First-principles data

Compound	Symmetry	Theory	Remark	Result
Tm2Si2O7	#12	DFT-PBEsol	not the ground state	unit cell volume 280.1 Å³; number of atoms in the cell 22
Pt12MoMg3	#123	DFT-r2SCAN	-	unit cell volume 242.7 Å³; number of formula units Z 1; volume per atom 15.17 Å³
MgF2	#122	DFT-r2SCAN	-	cell volume V (36 atoms) 616.7 Å³; volume per atom 17.13 Å³
Ag4Ni3Mo	#160	EAM (force field)	-	volume of the unit cell (hexagonal axes, Z = 3) 367.0 Å³
SnNi3Rh4	#139	DFT-r2SCAN	doubtful	volume of the conventional unit cell (Z = 2) 214.8 Å³
CoMg4Y	#51	DFT-r2SCAN	-	volume of the conventional unit cell (12 atoms) 260.0 Å³
BiAsOS2	#46	DFT-PBEsol	-	volume of the conventional unit cell 379.5 Å³; number of formula units Z 4
Al9Rh3Lu2	#63	DFT-r2SCAN	-	volume of the conventional unit cell 905.0 Å³; number of formula units Z 4; volume per atom 16.16 Å³
B1 BaS	-	DFT-PBEsol	-	unit-cell volume 253.8 Å³; number of atoms in the cell 8
MoCo7	P-6m2	DFT-PBEsol	-	unit cell volume (Z = 1) 85.72 Å³
CrTiC2	#194	DFT-r2SCAN	-	volume of the conventional unit cell (Z = 2) 72.40 Å³; volume per atom 9.050 Å³
HfTaN2	P-3m1	DFT-PBE	-	unit cell volume 46.08 Å³; number of formula units Z 1; volume per atom 11.52 Å³
NiPt5Si3	#38	DFT-r2SCAN	-	unit-cell volume 252.3 Å³; number of atoms in the cell 18; volume per atom 14.01 Å³
WTa2	#139	DFT-PBEsol	-	conventional cell volume (Z = 2) 101.5 Å³
VZrSe4	#7	DFT (LDA)	-	cell volume (Z = 2) 249.3 Å³
GaCa2NaO4	#121	DFT-HSE06	-	volume of the unit cell 241.6 Å³; number of formula units Z 2